1. KCuHfTeSe2 in Cmcm: r²SCAN+rVV10 cell volume V 622.1 Å³, number of atoms in the cell 24, volume per atom 25.92 Å³
2. YPtAu4 in F-43m: r²SCAN-L volume of the conventional unit cell 466.3 Å³, number of formula units Z 4, volume per atom 19.43 Å³
3. Cs3In3As2 in R-3m: r2SCAN meta-GGA cell volume V (hexagonal axes, 24 atoms) 846.3 Å³
4. C8H6Br3NO in Pca21: r²SCAN+rVV10 volume of the conventional unit cell 1055 Å³, number of formula units Z 4
5. MgCoGa in Cmcm: r2SCAN meta-GGA unit cell volume 350.2 Å³, number of atoms in the cell 24
6. ZrHf2Nb2N5 in R3m: GGA-PBE cell volume (hexagonal axes, Z = 3) 341.7 Å³
7. Ge11C in P3m1: MACE-MPA-0 (machine-learned potential) conventional cell volume 261.7 Å³, number of formula units Z 1
8. Dy6FeSb2 in P-62m: r²SCAN+rVV10 unit cell volume (9 atoms) 238.7 Å³
9. Pd2RhO4 in C2/m: r2SCAN meta-GGA volume of the conventional unit cell (14 atoms) 155.7 Å³, volume per atom 11.12 Å³
10. Fe6ZnInH2 in Fm-3m: r2SCAN meta-GGA unit-cell volume (40 atoms) 427.6 Å³
11. RbScF4 in Cmc21: r2SCAN meta-GGA volume of the conventional unit cell 416.6 Å³, number of formula units Z 4
12. LaTh2BiSb2 in P-3m1: r2SCAN meta-GGA cell volume V (Z = 1) 203.0 Å³, volume per atom 33.84 Å³
13. ZnSbTe2Cl in C2/m: GGA-PBEsol unit cell volume (20 atoms) 549.3 Å³
14. Zr2VIr5B2 in P4/mbm: GGA-PBE cell volume (Z = 2) 279.4 Å³, volume per atom 13.97 Å³
15. Y4Ag3In in P4/mmm: r2SCAN meta-GGA unit cell volume 196.3 Å³, number of atoms in the cell 8
16. YInS3 in Cmc21: r²SCAN+D3(BJ) unit cell volume 514.6 Å³, number of formula units Z 4
17. Cu2InGaO4 in P-3m1: PBE+D4 unit cell volume (8 atoms) 99.93 Å³
18. Rb3CoH6 in Fm-3m: mBEEF cell volume 646.9 Å³, number of formula units Z 4
19. Hf4NbC3N2 in Imm2: PET-OMAD-S (machine-learned potential) unit cell volume 233.3 Å³, number of formula units Z 2
20. BaSrZrSnO6 in P42/mmc: rigid-ion Morse (force field) unit cell volume 283.1 Å³, number of atoms in the cell 20, volume per atom 14.15 Å³
21. HfAg in P4/nmm: HSE06 hybrid DFT cell volume 78.44 Å³, number of atoms in the cell 4
22. Na8Tl7Ni8GeF48 in C2: HSE06 hybrid DFT cell volume V (144 atoms) 2058 Å³, volume per atom 14.29 Å³
23. MgCd3Zn2S6 in Cm: HSE06 hybrid DFT unit cell volume 555.2 Å³, number of atoms in the cell 24
24. ordered Sc2In0.5Ga0.5 in Amm2: r2SCAN meta-GGA unit cell volume 260.8 Å³, number of atoms in the cell 12